Computed values

Calculations on CrMnFe₆ (R-3m, No. 166) with r2SCAN+SOC yield a MAE density of -0.33 MJ/m³, a magnetocrystalline anisotropy energy of -0.025 meV per magnetic atom and a spin part of the magnetisation of 1.95 T.

With r2SCAN+SOC, we obtain for Fe₃Pt₄Zn (Pmmm, No. 47) a MAE density of 0.95 MJ/m³ and a magnetocrystalline anisotropy energy of 0.22 meV per magnetic atom.

Calculations on MnPt₃ (I4/mmm, No. 139) with r2SCAN+SOC yield a MAE density of 6.51 MJ/m³ and a magnetocrystalline anisotropy energy of 2.4 meV per magnetic atom.

With r2SCAN+SOC, we obtain for NaPbMnCl₆ (C2, No. 5) a MAE density of 0.26 MJ/m³, a magnetocrystalline anisotropy energy of 0.38 meV per magnetic atom, a magnetocrystalline anisotropy field μ₀H_A of 3.2 T, a hardness parameter κ of 2.85, an upper bound on (BH)_max of 8 kJ/m³ and a spin part of the magnetisation of 0.20 T.

With r2SCAN+SOC, we obtain for Ni₈Pd (I4/mmm, No. 139) a MAE density of 0.099 MJ/m³, a hardness parameter κ of 0.49, an upper bound on (BH)_max of 104 kJ/m³ and a spin part of the magnetisation of 0.72 T.

Calculations on AgMnTe₂ (P2₁/m, No. 11) with r2SCAN+SOC yield a MAE density of 1.99 MJ/m³, a magnetocrystalline anisotropy energy of 1.3 meV per magnetic atom, a magnetocrystalline anisotropy field μ₀H_A of 11 T, a hardness parameter κ of 3.53, an upper bound on (BH)_max of 40 kJ/m³ and a spin part of the magnetisation of 0.45 T.

Calculations on FrF₂ (I4/mmm, No. 139) with r2SCAN+SOC yield a MAE density of 0.041 MJ/m³ and a magnetocrystalline anisotropy energy of 0.0094 meV per magnetic atom.

With r2SCAN+SOC, we obtain for CrPdAu₂ (Fm-3m, No. 225) a MAE density of 3.33 MJ/m³ and a magnetocrystalline anisotropy energy of 1.4 meV per magnetic atom.

Calculations on Fe₃NiP₂ (Pmc2₁, No. 26) with r2SCAN+SOC yield a MAE density of 0.25 MJ/m³, a magnetocrystalline anisotropy energy of 0.034 meV per magnetic atom, a magnetocrystalline anisotropy field μ₀H_A of 0.87 T, a hardness parameter κ of 0.77, an upper bound on (BH)_max of 105 kJ/m³ and a spin part of the magnetisation of 0.73 T.

Calculations on FeScIn2O6 (R3) with r2SCAN+SOC yield a MAE density of 0.058 MJ/m³ and a magnetocrystalline anisotropy energy of 0.043 meV per magnetic atom.

Calculations on TaV₃Ru₄ (R-3m, No. 166) with r2SCAN+SOC yield a MAE density of -0.094 MJ/m³, a magnetocrystalline anisotropy energy of -0.022 meV per magnetic atom and a spin part of the magnetisation of 0.33 T.

Calculations on Sr6MgRu2O12 (C2/m) with r2SCAN+SOC yield a MAE density of 0.075 MJ/m³ and a magnetocrystalline anisotropy energy of 0.067 meV per magnetic atom.

With r2SCAN+SOC, we obtain for VFeCo (I4mm) a MAE density of -1.83 MJ/m³, a magnetocrystalline anisotropy energy of -0.14 meV per magnetic atom and a spin part of the magnetisation of 0.95 T.

With r2SCAN+SOC, we obtain for Ni₄Pt₅ (I4/mmm, No. 139) a MAE density of -3.42 MJ/m³, a magnetocrystalline anisotropy energy of -0.65 meV per magnetic atom and a spin part of the magnetisation of 0.53 T.

Calculations on FeIr₅Al₄ (P4/mmm, No. 123) with r2SCAN+SOC yield a MAE density of 1.73 MJ/m³, a magnetocrystalline anisotropy energy of 1.5 meV per magnetic atom, a magnetocrystalline anisotropy field μ₀H_A of 12 T, a hardness parameter κ of 3.92, an upper bound on (BH)_max of 28 kJ/m³ and a spin part of the magnetisation of 0.38 T.

With r2SCAN+SOC, we obtain for Na₂MnTiSe₄ (P2/m, No. 10) a MAE density of 0.12 MJ/m³, a magnetocrystalline anisotropy energy of 0.062 meV per magnetic atom, a magnetocrystalline anisotropy field μ₀H_A of 0.86 T, a hardness parameter κ of 1.13, an upper bound on (BH)_max of 23 kJ/m³ and a spin part of the magnetisation of 0.34 T.

With r2SCAN+SOC, we obtain for CaCr₄C₄ (I4/m, No. 87) a MAE density of -0.49 MJ/m³, a magnetocrystalline anisotropy energy of -0.074 meV per magnetic atom and a spin part of the magnetisation of 0.36 T.

With r2SCAN+SOC, we obtain for YFeC₂ (Cc, No. 9) a MAE density of 0.19 MJ/m³ and a magnetocrystalline anisotropy energy of 0.057 meV per magnetic atom.

Calculations on Mn₃V₃Se₈ (R-3m, No. 166) with r2SCAN+SOC yield a MAE density of 0.36 MJ/m³, a magnetocrystalline anisotropy energy of 0.11 meV per magnetic atom, a magnetocrystalline anisotropy field μ₀H_A of 1.2 T, a hardness parameter κ of 0.89, an upper bound on (BH)_max of 115 kJ/m³ and a spin part of the magnetisation of 0.76 T.

Calculations on Ti5Co6Ga (Immm) with r2SCAN+SOC yield a MAE density of 0.025 MJ/m³, a magnetocrystalline anisotropy energy of 0.0040 meV per magnetic atom, a magnetocrystalline anisotropy field μ₀H_A of 0.17 T, a hardness parameter κ of 0.48, an upper bound on (BH)_max of 26 kJ/m³ and a spin part of the magnetisation of 0.36 T.

Calculations on MnPd₄Sb (C2/m, No. 12) with r2SCAN+SOC yield a MAE density of 0.075 MJ/m³, a magnetocrystalline anisotropy energy of 0.045 meV per magnetic atom, a magnetocrystalline anisotropy field μ₀H_A of 0.35 T, a hardness parameter κ of 0.57, an upper bound on (BH)_max of 57 kJ/m³ and a spin part of the magnetisation of 0.54 T.

Calculations on LiCoAs (P4/nmm, No. 129) with r2SCAN+SOC yield a MAE density of 0.61 MJ/m³.

Calculations on C₁₂H₁₈Mn₃N₄O₁₈ (P-1, No. 2) with r2SCAN+SOC yield a MAE density of 0.0057 MJ/m³, a magnetocrystalline anisotropy energy of 0.0060 meV per magnetic atom and a spin part of the magnetisation of 0.12 T.